{"formula": "Zr2NiAl3", "sg": "R-3m", "case": "(0001) surface", "xc": "learned potential, on a structure that it relaxed and DFT didn't", "E_ads of CO (MLIP energy and geometry, no DFT relaxation) [eV]": -2.98}